Computed values

Crystal; Space group; Theory; Result
In2AlAs3; I-4m2, #119; DFT (PBE); "unit cell volume 328.8 Å³; number of atoms in the cell 12"
Al2AsP; P-4m2; DFT (r2SCAN); "unit cell volume 86.72 Å³; number of atoms in the cell 4"
SnS2O7; Cc, #9; DFT (PBE); "cell volume V 759.2 Å³; number of formula units Z 4"
Ca5Pd6Si6; Im-3m, #229; DFT (r2SCAN); "unit cell volume 654.5 Å³; number of atoms in the cell 34"
YNi9Zn2; P4/mbm, #127; DFT (r2SCAN); "volume of the conventional unit cell 298.3 Å³; number of formula units Z 2"
Mg3Pb2HgS6; P3m1, #156; hybrid DFT (HSE06); "volume of the unit cell 324.3 Å³; number of formula units Z 1; volume per atom 27.03 Å³"
Rh3Te8; R-3, #148; r²SCAN+rVV10; unit-cell volume (hexagonal axes, 33 atoms) 808.5 Å³
TiTaNbMo; Imm2, #44; DFT (r2SCAN); "unit cell volume 136.3 Å³; number of atoms in the cell 8"
Ru2GaP; P21, #4; DFT-LDA; "unit cell volume 105.5 Å³; number of atoms in the cell 8"
Li2BaP2; I4/mmm, #139; revTPSS; cell volume (Z = 2) 198.1 Å³
CrZrN2; P4/mmm; PET-OMat-S (machine-learned potential); unit-cell volume (4 atoms) 43.61 Å³
Mg2AgZn2Hg; C2/m; hybrid DFT (HSE06); unit cell volume (12 atoms) 223.5 Å³
B35 CoSn; -; DFT (r2SCAN); cell volume V (6 atoms) 102.7 Å³
Ru2InPb3; Fmmm, #69; PET-OMAD-S (machine-learned potential); "volume of the unit cell 547.1 Å³; number of atoms in the cell 24; volume per atom 22.80 Å³"
Mg3Au2Zn4; C2/m, #12; PET-MAD-S 1.6 (machine-learned potential); unit cell volume (18 atoms) 316.9 Å³
Ca2IrN2; I4/mmm; DFT (r2SCAN); "volume of the unit cell (Z = 2) 160.7 Å³; volume per atom 16.07 Å³"